[PET-MAD-S 1.6 (machine-learned potential)] SrInF6 [#225]: unit cell volume = 711.9 Å³, number of formula units Z = 4, volume per atom = 22.25 Å³
[DFT-HSE06] CsRbGeF6 [#156]: cell volume = 166.1 Å³, number of atoms in the cell = 9
[SCAN] NbSe [P-6m2]: cell volume V (2 atoms) = 35.78 Å³, volume per atom = 17.89 Å³
[r²SCAN+D3(BJ)] ordered Zn2Sn0.25Ge0.75O4 [#8]: cell volume (56 atoms) = 599.7 Å³
[PET-MAD-S 1.6 (machine-learned potential)] Pd4Ag2ZnHg [#123]: conventional cell volume = 128.1 Å³, number of formula units Z = 1, volume per atom = 16.01 Å³
[DFT-r2SCAN] Mg4P6N12Te [#217]: cell volume V = 595.2 Å³, number of formula units Z = 2, volume per atom = 12.94 Å³
[optB88-vdW] Nb4Rh4SbP3 [#215]: cell volume V = 214.1 Å³, number of formula units Z = 1
[GFN1-xTB (tight binding)] GaAl4P4Sb [#160]: unit cell volume (hexagonal axes) = 667.2 Å³, number of formula units Z = 3
[r²SCAN+rVV10] Zn2AlSbSe2 [#31]: unit-cell volume = 294.8 Å³, number of formula units Z = 2
[DFT-r2SCAN] Cu2CdPbS2Se2 [#5]: volume of the conventional unit cell (16 atoms) = 379.0 Å³
[DFT-HSE06] La3Sc2Al3O12 [#230]: conventional cell volume (160 atoms) = 2051 Å³
[r²SCAN+U+rVV10] MnSbF8 [#5]: unit cell volume = 253.6 Å³, number of atoms in the cell = 20
[HISS] Cd6S5Se [C222]: cell volume (Z = 2) = 614.3 Å³
[rev-vdW-DF2] MoTeSe [P-3m1]: unit cell volume (Z = 2) = 137.3 Å³
[r²SCAN+rVV10+SOC] Ta3Si4 [#139]: conventional cell volume (14 atoms) = 210.3 Å³
[MS2] NbIr [P4/mmm]: cell volume = 31.20 Å³, number of formula units Z = 1